Computed values

Q: What does r2SCAN give for orthorhombic BaCa2Ge4 (Immm)?
A: The V/N is 26 Å³ per atom.